{"formula": "K3Li2ThP3", "sg": "C2/m", "case": "temperature: 300", "xc": "Boltzmann equation in PET-MAD, on a structure that the potential relaxed and DFT didn't", "mean lattice thermal conductivity at 300 K by the Boltzmann equation in a learned potential [W/(m K)]": 0.60, "lattice thermal conductivity in its best direction at 300 K by the Boltzmann equation in a learned potential [W/(m K)]": 0.73, "lattice thermal conductivity in its worst direction at 300 K by the Boltzmann equation in a learned potential [W/(m K)]": 0.54, "ratio of the best direction's lattice thermal conductivity to the worst's at 300 K by the Boltzmann equation in a learned potential": 1.35, "mean lattice thermal conductivity with one isotope of each element at 300 K by the Boltzmann equation in a learned potential [W/(m K)]": 0.60, "mean width of the phonons, as a share of their frequency, at 300 K by the Boltzmann equation in a learned potential [%]": 7.1}
{"formula": "Mn2NiPd7", "sg": "Cmmm", "xc": "DFT-PBE", "density [g/cm³]": 10.32, "energy above competing phases [meV/atom]": 18, "cohesive energy [eV/atom]": 4.01, "states at Fermi level [per eV per atom]": 0.84}
{"formula": "LaNi2PtB", "sg": "Imma", "xc": "DFT (r2SCAN)", "volume [Å³ per atom]": 16}
{"formula": "SnSiO4", "sg": "I-4", "xc": "DFT-PBEsol", "energy of formation [eV per atom]": -2.1}